Simulation summary

formula & space group & functional & remark & total magnetic moment [μB/formula unit] \\
\hline
NdNiSb2 & P4/nmm & r²SCAN & 4f moments left out & 0.00 \\
tetragonal KAlF₄ & #88 & GGA-PBE & - & 0.00 \\
Ba2Mn4Pb3Ge & Amm2 & HSE & not the ground state & 17.66 \\
rhombohedral TiBiSc₂O₆ & #146 & revPBE & another spin order may be lower & 0.79 \\
EuTaSe4 & C2/c & GGA-PBEsol & another spin order may be lower & 6.39 \\
hexagonal VB₂ & - & LAK & - & 0.00 \\
tetragonal Fe₅Sn₇ & #107 & r²SCAN & - & 0.00 \\
rhombohedral KCrS₂ & #166 & LDA & - & 3.0 \\
Eu2(HPO3)3 & P-1 & r²SCAN & - & 12.00 \\
rhombohedral LiY₂FeO₆ & #148 & r2SCAN+U & - & 0.00 \\
C15 ZrFe2 & Fd-3m & GGA-PBEsol & - & 2.92 \\
trigonal TiSi₃C₃Sn & #156 & rVV10 & - & 0.30 \\